{"compound": "CoNiAgAl3 intermetallic", "space_group": "I4/mmm, no. 139", "method": "DFT (PBEsol)", "unit cell volume [Å³]": 311.2, "number of atoms in the cell": 24, "volume per atom [Å³]": 12.97}
{"compound": "AuAsTe2", "space_group": "P3m1, no. 156", "method": "PET-OMAD-S (machine-learned potential)", "remark": "doubtful: it relaxed to a cell whose proportions differ from the given one's by over 8%", "unit cell volume (Z = 1) [Å³]": 115.5}